Computed values

At the DFT (PBEsol) level, HfNb11 (Immm) shows a unit cell volume of 425.8 Å³ and a number of formula units Z of 2.

According to DFT (PBEsol), NiAs-type IrSn has a unit cell volume (4 atoms) of 76.78 Å³.

According to HSE06 hybrid DFT, IrNi<sub>2</sub> (P-6m2, No. 187) (remark: doubtful) has a cell volume V of 75.75 Å³, a number of atoms in the cell of 6 and a volume per atom of 12.62 Å³.

At the DFT (PBEsol) level, Al<sub>4</sub>NiRu (R-3m, No. 166) shows a volume of the conventional unit cell (hexagonal axes, 18 atoms) of 282.8 Å³.

At the r2SCAN meta-GGA level, GeNiU (Pnma, No. 62) shows a volume of the unit cell (Z = 4) of 214.9 Å³ and a volume per atom of 17.91 Å³.

According to HISS, lanthanum orthoantimonate (I4<sub>1</sub>/a, No. 88) has a cell volume V (24 atoms) of 339.4 Å³.

According to GFN1-xTB (tight binding), N<sub>8</sub>PbSi<sub>5</sub> (Pm, No. 6) has a unit cell volume (14 atoms) of 172.8 Å³.

At the r2SCAN meta-GGA level, AgAl<sub>2</sub>CsO<sub>4</sub> (P-6m2, No. 187) shows a unit-cell volume (Z = 1) of 104.8 Å³.

At the DFT (PBE) level, GdScO3 (Pnma) shows a volume of the conventional unit cell (20 atoms) of 255.0 Å³ and a volume per atom of 12.75 Å³.

According to DFT (PBE), CNNbTa (P3m1, No. 156) has a cell volume V (4 atoms) of 44.98 Å³ and a volume per atom of 11.25 Å³.

According to r2SCAN0, CaO2 (C2/c) has a cell volume V (Z = 16) of 589.4 Å³.

At the r2SCAN+rVV10 level, Br<sub>2</sub>Cl<sub>4</sub>CsHfRb (I-4m2, No. 119) shows a unit cell volume (Z = 2) of 554.5 Å³.

At the r2SCAN+rVV10 level, Sr2Y3Te6 (C2/m) shows a unit-cell volume (Z = 2) of 748.7 Å³ and a volume per atom of 34.03 Å³.

At the PBE+U level, CrF<sub>7</sub>MgNa<sub>2</sub> weberite shows a unit cell volume of 568.0 Å³ and a number of formula units Z of 4.

According to HSE06 hybrid DFT, CsF<sub>7</sub>Y<sub>2</sub> (Cmmm, No. 65) has a conventional cell volume of 357.1 Å³, a number of atoms in the cell of 20 and a volume per atom of 17.85 Å³.

At the r2SCAN meta-GGA level, Ag<sub>2</sub>Mo (Immm, No. 71) shows a conventional cell volume (Z = 2) of 99.87 Å³.

According to rVV10, C4H10N2Se4 (P21/c) has a volume of the conventional unit cell (Z = 2) of 490.8 Å³ and a volume per atom of 12.27 Å³.

According to optB88-vdW, delafossite CuGaO2 (R-3m) has a volume of the unit cell (hexagonal axes) of 135.5 Å³ and a number of atoms in the cell of 12.

According to vdW-DF3-opt2, PtSc<sub>3</sub>Si<sub>2</sub>Y<sub>3</sub> (P-62m, No. 189) has a unit cell volume (Z = 1) of 199.8 Å³.

According to bond-order (force field), CdSe (P42/mnm) has a unit cell volume of 235.4 Å³ and a number of formula units Z of 4.

According to HSE06 hybrid DFT, HgNaSbSe<sub>4</sub> (I-4, No. 82) has a volume of the conventional unit cell (14 atoms) of 473.6 Å³.

At the r2SCAN meta-GGA level, Al<sub>3</sub>Ca<sub>2</sub>Si (R-3m, No. 166) shows a cell volume V (hexagonal axes) of 363.1 Å³ and a number of atoms in the cell of 18.

According to r2SCAN meta-GGA, Re<sub>2</sub>Si<sub>5</sub>W (P4/mmm, No. 123) has a unit cell volume of 105.0 Å³ and a number of formula units Z of 1.

According to PET-OMat-S (machine-learned potential), Rh3Pt (P63/mmc) has a unit cell volume of 115.9 Å³, a number of formula units Z of 2 and a volume per atom of 14.48 Å³.

According to r2SCAN meta-GGA, CGaZr<sub>2</sub> (P6<sub>3</sub>/mmc, No. 194) has a conventional cell volume (Z = 2) of 136.2 Å³.

At the r2SCAN+U level, CaFeLaO<sub>6</sub>Sb (P1, No. 1) shows a conventional cell volume (Z = 2) of 253.2 Å³.

At the DFT (PBEsol) level, Al<sub>4</sub>Mn<sub>8</sub>Ta<sub>3</sub>Ti (Pm-3m, No. 221) shows a unit-cell volume of 206.8 Å³ and a number of formula units Z of 1.

According to r2SCAN meta-GGA, B<sub>4</sub>ReW<sub>3</sub> (Imm2, No. 44) has a volume of the conventional unit cell of 164.0 Å³ and a number of formula units Z of 2.

At the MACE-MPA-0 (machine-learned potential) level, ZnSiO3 (R32) shows a unit cell volume (hexagonal axes, Z = 6) of 275.3 Å³.

At the PET-OMat-S (machine-learned potential) level, Rh<sub>4</sub>Ta<sub>3</sub>V (I4/mmm, No. 139) shows a unit cell volume of 246.8 Å³ and a number of atoms in the cell of 16.

At the DFT (PBEsol) level, La2AsTe (P63/mmc) shows a unit cell volume (8 atoms) of 246.9 Å³.

According to MACE-MPA-0 (machine-learned potential), AsGa<sub>2</sub>InN<sub>2</sub> (P3m1, No. 156) has a unit cell volume (6 atoms) of 100.2 Å³.